Crystal, Symmetry, Functional, Result
gamma-CuTi-type ZrAg, -, GGA-PBEsol, unit cell volume (4 atoms) 77.49 Å³
Th2PON, Amm2, HSE06 hybrid DFT, cell volume (10 atoms) 200.2 Å³
Rb2PaI5Br, I4mm, r2SCAN+rVV10, unit-cell volume (Z = 2) 791.5 Å³
Ge3C, R-3m, MACE-MPA-0 (machine-learned potential), "cell volume (hexagonal axes, 24 atoms) 416.7 Å³"
rock-salt TiN, Fm-3m, GFN1-xTB (tight binding), unit cell volume (8 atoms) 73.40 Å³; volume per atom 9.175 Å³
Sn2Pb3Se2Te3, R3m, r2SCAN+rVV10, unit cell volume (hexagonal axes) 931.4 Å³; number of formula units Z 3; volume per atom 31.05 Å³
In5GaN6, P3m1, MACE-MPA-0+D3(BJ) (machine-learned potential), unit cell volume (12 atoms) 181.2 Å³; volume per atom 15.10 Å³
MgInBr2Cl, P4/mmm, r2SCAN meta-GGA, unit-cell volume (Z = 1) 139.2 Å³
MgBe4SiP2, R-3m, r2SCAN meta-GGA, "volume of the conventional unit cell (hexagonal axes, 24 atoms) 325.2 Å³; volume per atom 13.55 Å³"
Ag16Be7CrGe8S32, I-4, r2SCANh, volume of the unit cell (128 atoms) 2555 Å³; volume per atom 19.96 Å³
B2 MgAg, Pm-3m, "PBEsol, at 300 K with vibrations, on the crystal relaxed again in that", conventional cell volume 36.14 Å³; number of atoms in the cell 2
Bi3GaO, Pm-3m, MACE-MPA-0 (machine-learned potential), unit cell volume (Z = 1) 128.6 Å³